* paraelectric lithium niobate: HSE06 volume of the conventional unit cell (hexagonal axes, Z = 6) 315.5 Å³, volume per atom 10.52 Å³
* W2Mo2Se7Te [Pm]: r2SCAN+D3(BJ) volume of the conventional unit cell 253.8 Å³, number of formula units Z 1
* TiPtCuAl [F-43m]: r²SCAN volume of the conventional unit cell 228.4 Å³, number of atoms in the cell 16
* BaLaBiSeS<sub>3</sub> [#62]: r²SCAN volume of the conventional unit cell (Z = 4) 783.2 Å³, volume per atom 27.97 Å³
* cubic distrontium silicide [#225]: r²SCAN volume of the conventional unit cell (12 atoms) 444.0 Å³
* MgCd<sub>3</sub>S<sub>2</sub>Te<sub>2</sub> [#42]: GGA-PBEsol volume of the conventional unit cell (32 atoms) 918.2 Å³
* In<sub>4</sub>GaAlN<sub>6</sub> [#8]: r²SCAN volume of the conventional unit cell 332.3 Å³, number of formula units Z 2
* BaAg<sub>4</sub> [#139]: r²SCAN volume of the conventional unit cell (Z = 2) 248.9 Å³
* B33 HfPt: GGA-PBE volume of the conventional unit cell 151.4 Å³, number of formula units Z 4
* Nb4CrGe3 [I4/mcm]: GGA-PBE volume of the conventional unit cell 519.0 Å³, number of formula units Z 4
* CoGe (cobalt monogermanide) [#191]: r²SCAN volume of the conventional unit cell 80.77 Å³, number of formula units Z 3
* NbIr<sub>8</sub> [#139]: MACE-MPA-0 (machine-learned potential) volume of the conventional unit cell 266.9 Å³, number of atoms in the cell 18
* LiMg<sub>2</sub>In<sub>3</sub> [#65]: r²SCAN volume of the conventional unit cell 524.6 Å³, number of formula units Z 4
* Sr<sub>4</sub>NBiO [#107]: MACE-MPA-0+D3(BJ) (machine-learned potential) volume of the conventional unit cell (14 atoms) 375.5 Å³, volume per atom 26.82 Å³
* CsRb<sub>3</sub>O<sub>2</sub> [#166]: r²SCAN volume of the conventional unit cell (hexagonal axes) 1198 Å³, number of formula units Z 6
* TaW<sub>2</sub>MoS<sub>8</sub> [#25]: GFN1-xTB (tight binding) volume of the conventional unit cell (12 atoms) 203.8 Å³
* AsP<sub>2</sub> [#11]: PBE+D3(BJ) volume of the conventional unit cell (Z = 2) 104.5 Å³
* In<sub>2</sub>SbBi [#115]: PET-OMat-S (machine-learned potential) volume of the conventional unit cell 153.6 Å³, number of atoms in the cell 4, volume per atom 38.39 Å³
* MgCd<sub>2</sub>S<sub>3</sub> [#71]: GGA-PBEsol volume of the conventional unit cell 228.0 Å³, number of formula units Z 2, volume per atom 19.00 Å³
* NiPd<sub>3</sub>Si<sub>8</sub> [#221]: SevenNet-0 (machine-learned potential) volume of the conventional unit cell 190.4 Å³, number of atoms in the cell 12
* CaTlSCl [#160]: LDA volume of the conventional unit cell (hexagonal axes) 307.7 Å³, number of formula units Z 3
* HfSnSe<sub>4</sub> [#115]: GGA-PBEsol volume of the conventional unit cell 145.7 Å³, number of formula units Z 1
* PNH<sub>3</sub>Cl<sub>3</sub> [#8]: r2SCAN+D4 volume of the conventional unit cell (16 atoms) 281.8 Å³
* LiCuSb [#216]: r²SCAN volume of the conventional unit cell (12 atoms) 217.0 Å³